At the r2SCAN level, CaCu3Ge (space group Cmcm, no. 63) shows an energy above hull of 105 meV/atom, a cohesive energy of 3.73 eV/atom, a states at Fermi level of 0.43 per eV per atom, an unenhanced Sommerfeld coefficient of 5.10 mJ/(mol K²) and a density of 6.02 g/cm³.
According to r2SCAN, LaRhIrSnP (space group P4/nmm, no. 129) has an energy above hull of 59 meV/atom, a cohesive energy of 5.58 eV/atom, a states at Fermi level of 0.36 per eV per atom, an unenhanced Sommerfeld coefficient of 4.20 mJ/(mol K²), a density of 9.89 g/cm³ and a formation energy with spin-orbit coupling of -0.945 eV/atom.
At the PBEsol+DMFT level, Ru2In3Pb (space group Fmmm, no. 69) shows an electronic heat capacity coefficient γ of 8.484 mJ/(mol K²).
According to a learned potential, harmonic, at constant volume, without any electrons' part, on a structure that the potential relaxed and DFT didn't, Ba4Au3Ge20 (space group Pm-3n, no. 223) (element: Ba) has a harmonic heat capacity at 298 K by a learned potential of 640 J/(mol K).
According to r2SCAN, Na3Sn2ClF6 (space group R-3c, no. 167) has a vibrational entropy (50 K) of 48 J/(mol K), a vibrational entropy (100 K) of 132 J/(mol K), a vibrational entropy (200 K) of 275 J/(mol K), a vibrational entropy (298 K) of 377 J/(mol K), a vibrational entropy (600 K) of 575 J/(mol K) and a vibrational entropy (1000 K) of 726 J/(mol K).
At the PBEsol level, AlAsO4 (space group Cmmm, no. 65) shows a lowest optical phonon at the zone centre (negative if imaginary) of 165.8 cm⁻¹, a mean electronic relative permittivity of 4.105, a mean linear thermal expansion coefficient at 300 K of 5.661 10⁻⁶/K, a mean Grüneisen parameter at 300 K of 1.213, a heat capacity at constant pressure at 300 K of 99.06 J/(mol K) and an entropy at 298.15 K of 73.08 J/(mol K).
According to r2SCAN, Sr4RhBi (space group C2/c, no. 15) has an energy above hull of 53 meV/atom, a cohesive energy of 3.02 eV/atom, a states at Fermi level of 0.38 per eV per atom, an unenhanced Sommerfeld coefficient of 5.40 mJ/(mol K²), a density of 4.93 g/cm³ and a formation energy with spin-orbit coupling of -0.530 eV/atom.
At the PBEsol+DMFT level, ZrNbW4Cr2N4 (space group I4mm, no. 107) shows an electronic heat capacity coefficient γ of 12.11 mJ/(mol K²).